DFT results

Within DFT-PBE, rhombohedral In₃AlO₆ (indium aluminum oxide) [R3] is found to have a volume of the unit cell (hexagonal axes, 30 atoms) of 359.1 Å³ and a volume per atom of 11.97 Å³.
Hf2ZrNbO8 [Pmm2] was studied in DFT-PBE, where its volume of the unit cell equals 134.2 Å³, its number of atoms in the cell equals 12 and its volume per atom equals 11.18 Å³.
Within r2SCAN+rVV10, KAgSe [P4/nmm] is found to have a volume of the unit cell of 152.3 Å³, a number of formula units Z of 2 and a volume per atom of 25.38 Å³.
Within DFT-PBE, monoclinic GeSn₃C₆ [Cm] is found to have a volume of the unit cell (20 atoms) of 336.4 Å³.
Within DFT-r2SCAN, rhombohedral Ga₆Al₂As₅Sb₃ [R3m] is found to have a volume of the unit cell (hexagonal axes) of 1210 Å³ and a number of formula units Z of 3.
Within LDA+SOC, 2H-TaS₂ is found to have a volume of the unit cell of 111.0 Å³ and a number of atoms in the cell of 6.
Within DFT-r2SCAN, monoclinic intermetallic Co₂Ni₂Rh [C2/m] is found to have a volume of the unit cell (10 atoms) of 114.1 Å³.
Ir2AsPS2 [P21] was studied in DFT-r2SCAN, where its volume of the unit cell equals 189.2 Å³ and its number of atoms in the cell equals 12.
KCu3SSe [P3m1] was studied in HSE03, where its volume of the unit cell equals 155.9 Å³, its number of atoms in the cell equals 6 and its volume per atom equals 25.98 Å³.
Ba6AgO2 [C2/m] was studied in DFT-HSE06, where its volume of the unit cell (Z = 2) equals 746.6 Å³ and its volume per atom equals 41.48 Å³.
Within PET-OMat-S (machine-learned potential), cubic Fe [Fm-3m] is found to have a volume of the unit cell of 41.30 Å³, a number of atoms in the cell of 4 and a volume per atom of 10.33 Å³.
hexagonal Y₃PdAl₃Ge₂ (yttrium palladium aluminum germanide) [P-62m] was studied in DFT-PBEsol, where its volume of the unit cell equals 174.1 Å³ and its number of formula units Z equals 1.
hexagonal Ca₄LaSb₄ (calcium lanthanum antimonide) [P6₃22] was studied in DFT-PBE, where its volume of the unit cell (18 atoms) equals 561.6 Å³.
Within r2SCAN+U, GdMnO3 [Pnma] is found to have a volume of the unit cell of 233.2 Å³ and a number of atoms in the cell of 20.
chalcopyrite AgGaSe2 [I-42d] was studied in DFT (LDA), where its volume of the unit cell equals 382.3 Å³ and its number of formula units Z equals 4.
Within DFT-HSE06, Au2CdSnS4 [I-42m] is found to have a volume of the unit cell of 387.0 Å³ and a number of formula units Z of 2.